Simulation summary

LiIrBiAsO6 (R3) by PBEsol → elastic modulus C44 36.34 GPa, highest zone-center phonon frequency of the computed cell 639.4 cm⁻¹, Poisson's ratio νH in the Hill approximation 0.295, longitudinal sound speed in the polycrystalline material 4.426 km/s, polycrystalline shear wave velocity 2.386 km/s, θD^el 344.0 K
BeOsGe (I4mm) by PET-OMat-S (machine-learned potential) → elastic modulus C44 166.0 GPa, Poisson's ratio νH in the Hill approximation 0.227, longitudinal sound speed in the polycrystalline material 5.694 km/s, polycrystalline shear wave velocity 3.382 km/s, θD^el 482.6 K